DFT results

1. ScMgIr2 in P4/mmm: r2SCAN meta-GGA electronic density of states at the Fermi level N(EF) 0.32 per eV per atom
2. Ca6Au5In in Cmmm: r2SCAN meta-GGA electronic density of states at the Fermi level N(EF) 0.64 per eV per atom
3. NiPdAs4 in P2_1/c: r2SCAN meta-GGA electronic density of states at the Fermi level N(EF) 0.20 per eV per atom
4. Rb6ZrF12 in R-3: r2SCAN meta-GGA electronic density of states at the Fermi level N(EF) 0.76 per eV per atom